## Sn2La3N3O4 (Immm)
MACE-MPA-0 (machine-learned potential) results
unit cell volume (Z = 2): 354.8 Å³